Computed values

MgZn2O3 (P3m1, No. 156), under an applied pressure of 20 GPa; r²SCAN; average lattice thermal conductivity at 300 K 21.47 W/m-K; in-plane (⊥ c) lattice thermal conductivity at 300 K 23.79 W/m-K; lattice thermal conductivity in the c direction at 300 K 16.83 W/m-K; κl,avg (300 K, no isotope scattering) 22.46 W/m-K
InSb; PET-OMat-S (machine-learned potential); average lattice thermal conductivity at 300 K 10.90 W/m-K; κl,avg (300 K, no isotope scattering) 10.96 W/m-K [observed: thermal conductivity = 16 W/(m K) (300 K, lattice part)]
CdZn3Ge2O8 (R-3m, No. 166); GGA-PBEsol (remark: doubtful: two programs disagree under PBEsol); average lattice thermal conductivity at 300 K 4.742 W/m-K; in-plane (⊥ c) lattice thermal conductivity at 300 K 4.876 W/m-K; lattice thermal conductivity in the c direction at 300 K 4.475 W/m-K; κl,avg (300 K, no isotope scattering) 4.792 W/m-K